Simulation summary

With PET-MAD, harmonic, on a structure that the potential relaxed and DFT didn't, we obtain for BaZnPtTe<sub>3</sub> (barium zinc platinum telluride) [#36] an ω<sub>upper</sub>/ω<sub>lower</sub> of the lowest phonon gap (MLIP, 1 if none) of 1, an E<sub>ZP</sub> (ML potential) of 20.3 meV/atom and a S<sub>vib</sub> (298 K, MLIP) of 265.2 J/(mol K).